DFT results

Bi [Pmmn] by r2SCAN+rVV10 -> volume of the unit cell (12 atoms) 416.8 Å³, volume per atom 34.73 Å³
Re4S4Te3Se [R3m] by rev-vdW-DF2 -> volume of the unit cell (hexagonal axes) 761.1 Å³, number of formula units Z 3
Zr2PdAl3 [R-3m] by r2SCAN-L -> volume of the unit cell (hexagonal axes, 18 atoms) 311.0 Å³
PdIn31Te16Se32 [P1] by r2SCAN+rVV10 -> volume of the unit cell (Z = 1) 2691 Å³, volume per atom 33.64 Å³
ordered Mg2Ta0.5Nb0.5N3 [Cm] by SCAN+rVV10 -> volume of the unit cell 311.6 Å³, number of atoms in the cell 24, volume per atom 12.98 Å³
Rb2CsYF6 [Fm-3m] by r2SCAN -> volume of the unit cell (Z = 4) 959.5 Å³, volume per atom 23.99 Å³
TiWO5 [Pmn21] by r2SCAN -> volume of the unit cell (14 atoms) 184.2 Å³, volume per atom 13.16 Å³
LaAu2AgZn2 [P-3m1] by PBEsol -> volume of the unit cell 116.8 Å³, number of atoms in the cell 6, volume per atom 19.47 Å³
PdGe [F-43m] by PBEsol -> volume of the unit cell (8 atoms) 170.7 Å³, volume per atom 21.33 Å³
W10O29 [P2/m] by vdW-DF2 -> volume of the unit cell (Z = 2) 1147 Å³
Zn4SSe3 [Pmm2] by PBEsol -> volume of the unit cell 172.2 Å³, number of formula units Z 1
In5P2AsN2 [R3m] by r2SCAN+SOC -> volume of the unit cell (hexagonal axes) 656.2 Å³, number of formula units Z 3
Pt3NiSi4 [Cmc21] by SevenNet-0 (machine-learned potential) -> volume of the unit cell (Z = 4) 469.0 Å³, volume per atom 14.66 Å³
Ag4Sc [I4/m] by optPBE-vdW -> volume of the unit cell (10 atoms) 183.7 Å³
SrAgGaGe2 [I-4m2] by optB86b-vdW -> volume of the unit cell (10 atoms) 219.1 Å³
SrGa2Al2 [I4/mmm] by r2SCAN -> volume of the unit cell 209.5 Å³, number of atoms in the cell 10